Calculated properties

With DFT (r2SCAN), we obtain for AsOS₂Sb (P2₁/c) a hole mass in the lightest direction of 0.76 mₑ, a hole mass in the heaviest direction of 7.73 mₑ, a density-of-states mass of the holes of 2.61 mₑ, a holes' distance to the next band at their edge of 0.00 eV, a holes' least distance to the next band, among the states near their edge of 0.00 eV and a distance from the holes' edge to the other spin's of 0.00 eV.

With DFT (r2SCAN), we obtain for ordered InSe₀.₅S₀.₅ (R3m) a hole mass in the lightest direction of 0.13 mₑ, a hole mass in the heaviest direction of 1.85 mₑ, a holes' distance to the next band at their edge of 0.97 eV, an electrons' least distance to the next band, among the states near their edge of 1.84 eV and a least vertical distance from the holes' band to the next, near its edge, in r2SCAN of 0.87 eV.

With a calculation of effective masses (r2SCAN on LDA's structure, without spin-orbit coupling), we obtain for indium monotelluride (P6₃/mmc) a hole mass in the lightest direction of 0.10 mₑ, a hole mass in the heaviest direction of 1.05 mₑ, a density-of-states mass of the holes of 0.51 mₑ, a holes' distance to the next band at their edge of 1.08 eV, a holes' least distance to the next band, among the states near their edge of 0.99 eV and a mean mass of the heavier carrier of 0.26 mₑ. In the lab, InTe (tetragonal, I4/mcm) shows a hole mass of 0.26 m_e.

With a calculation of effective masses (r2SCAN on HSE06's structure, without spin-orbit coupling), we obtain for As₃Cd₂I (C2/c) a hole mass in the lightest direction of 0.45 mₑ, a hole mass in the heaviest direction of 1.15 mₑ, a holes' distance to the next band at their edge of 0.62 eV, an electrons' least distance to the next band, among the states near their edge of 0.81 eV, a holes' least distance to the next band, among the states near their edge of 0.38 eV and a mean mass of the heavier carrier in r2SCAN of 0.71 mₑ.